Calculated properties

With DFT-r2SCAN, we obtain for Lu₂CoGa₈ [P4/mmm, no. 123] a unit-cell volume (Z = 1) of 186.3 Å³.
With DFT-HSE06, we obtain for Mg2Hg4TeSe5 [Cm] a conventional cell volume (24 atoms) of 706.1 Å³ and a volume per atom of 29.42 Å³.
With r²SCAN+D3(BJ)-ATM+SOC, we obtain for Al₄P₂AsSb [R3m, no. 160] a unit cell volume (hexagonal axes) of 550.0 Å³ and a number of atoms in the cell of 24.
With DFT-r2SCAN, we obtain for Sr₇Sn₂Bi₂ [R-3m, no. 166] a cell volume (hexagonal axes, 33 atoms) of 1383 Å³.
Calculations on Sr₂ScBiO₆ [R-3, no. 148] with SevenNet-0+D3(BJ) (machine-learned potential) yield a unit-cell volume (hexagonal axes) of 422.1 Å³, a number of formula units Z of 3 and a volume per atom of 14.07 Å³.
Calculations on rubidium fluoroborate (RbBF₄) [P4/n, no. 85] with DFT-r2SCAN yield a unit-cell volume (Z = 2) of 172.3 Å³.
Calculations on Rb₆CdBr₈F₃₂ [P422, no. 89] with r²SCAN+rVV10 yield a unit-cell volume of 850.7 Å³ and a number of atoms in the cell of 47.
With DFT-PBEsol, we obtain for Ga₃Al₃P₄As₂ [P3m1, no. 156] a cell volume (Z = 1) of 253.1 Å³.
Calculations on Sr₂Mg(BO₃)₂ [C2/m, no. 12] with r²SCAN+rVV10 yield a cell volume of 245.7 Å³ and a number of formula units Z of 2.
Calculations on K₂LiAgSe₂ [P-4m2, no. 115] with vdW-DF yield a volume of the unit cell (Z = 1) of 163.0 Å³.
With DFT-PBEsol, we obtain for SrYAgSe₃ [Cmcm, no. 63] a cell volume V (24 atoms) of 591.9 Å³.
Calculations on magnesium chromite (MgCr₂O₄) [Cmcm, no. 63] with DFT (LDA) yield a volume of the unit cell of 245.8 Å³ and a number of formula units Z of 4.